Within HSE06, on the structure from r2SCAN, of the electrons alone, at long wavelengths, lithium oxalate [No. 14] is found to have a birefringence in HSE06 of 0.143 and a refractive index in HSE06 of 1.589.
SnHfS₃ [No. 14] was studied in HSE06, on the structure from r2SCAN+rVV10, of the electrons alone, at long wavelengths, where its birefringence in HSE06 equals 0.168 and its refractive index in HSE06 equals 2.962.